{"formula": "Hf5Sn4", "sg": "P63/mcm", "xc": "r2SCAN", "work of adhesion to MgO(001) (r2SCAN) [J/m2]": 0.85, "r2SCAN ratio of work of adhesion on MgO(001) to work of cohesion": 0.30}
{"formula": "tetragonal Ta₂B (ditantalum boride)", "sg": "I4/mcm", "xc": "r2SCAN", "work of adhesion to MgO(001) (r2SCAN) [J/m2]": 1.14}